DFT results

r2SCAN+rVV10 predicts that non-crystalline Te$_{0.8}$Ag$_{0.11}$Sb$_{0.09}$ (remark: a learned potential made the glass) has a mass density (ρ) of 6.212 g/cm³, a Young's modulus of 24.129 GPa, an average coordination number of 2.963, an average bond distance of 2.876 Å and a formation energy E$_{f}$ of 0.068 eV per atom. r2SCAN+rVV10 gives K2SnO2 (P-1) a calculated density of 3.59 g/cm³, a signed distance to the hull of all other phases (positive above) of -7 meV atom⁻¹ and an atomization energy per atom of 3.78 eV per atom. a learned potential gives amorphous Si61Al29Sc10 oxynitride with 24% N a mass density (ρ) of 2.737 g/cm³, a total atomic number density of 79.044 atoms/nm³ and a mean cation coordination number of 4.227. r2SCAN+U predicts that monoclinic Cu$_{2}$Co$_{3}$Mn$_{3}$O$_{16}$ (Cm, No. 8) has a calculated density of 5.04 g/cm³. r2SCAN meta-GGA predicts that scheelite-type CaMoO$_{4}$ (I4$_{1}$/a, No. 88) has a calculated density of 4.27 g/cm³, a signed distance to the hull of all other phases (positive above) of -186 meV atom⁻¹ and an atomization energy per atom of 5.93 eV per atom. In the lab, it shows a density of 4.25 g/cm³. r2SCAN+rVV10 gives non-crystalline Si$_{0.29}$Sn$_{0.29}$In$_{0.26}$Zn$_{0.16}$O$_{x}$ (remark: a learned potential made the glass) a mass density (ρ) of 5.318 g/cm³, a Young's modulus of 101.623 GPa, a mean cation coordination number of 4.991, an average bond distance of 1.980 Å and a formation energy E$_{f}$ of -2.103 eV per atom. r2SCAN meta-GGA gives orthorhombic CdBe$_{4}$S$_{3}$Te$_{2}$ (Imm2, No. 44) a calculated density of 4.248 g/cm³, an average nearest-neighbour interatomic distance of 2.262 Å, a lattice constant a of 3.752 Å, a b of 3.804 Å, a cell parameter along the c axis of 27.38 Å and an average nearest-neighbor distance at the 4-coordinate Be site of 2.270 Å. DFT (PBEsol) gives cubic Dy$_{5}$Sc$_{3}$Ir$_{2}$In$_{2}$ (F$\bar{4}$3m, No. 216) a calculated density of 9.01 g/cm³, a signed distance to the hull of all other phases (positive above) of 46 meV atom⁻¹ and a total density of states (TDOS) at E$_{F}$ of 0.58 per eV per atom. r2SCAN+rVV10 predicts that amorphous Hf56Ba44 oxynitride with 33% N (remark: a learned potential made the glass) has a mass density (ρ) of 7.323 g/cm³, a Young's modulus of 74.425 GPa, a mean cation coordination number of 5.759, an average bond distance of 2.429 Å and a formation energy E$_{f}$ of -2.788 eV per atom. DFT (PBEsol) predicts that orthorhombic MoTlOF$_{2}$ (Imma, No. 74) (C2/m ordered phase) has a calculated density of 8.202 g/cm³, an average nearest-neighbour interatomic distance of 2.199 Å, a lattice constant a of 5.716 Å, a b of 8.776 Å and a cell parameter along the c axis of 5.720 Å. r2SCAN meta-GGA predicts that orthorhombic Rb$_{2}$CuVO$_{4}$ (Cmc2$_{1}$, No. 36) has a calculated density of 4.20 g/cm³, a signed distance to the hull of all other phases (positive above) of 60 meV atom⁻¹ and an atomization energy per atom of 4.71 eV per atom. r2SCAN meta-GGA predicts that hexagonal HfPdSb (P$\bar{6}$2m, No. 189) has a calculated density of 11.58 g/cm³, an average nearest-neighbour interatomic distance of 2.725 Å, a lattice constant a of 6.978 Å, a cell parameter along the c axis of 4.149 Å and an avg. 1NN shell distance (Sb site) of 2.727 Å.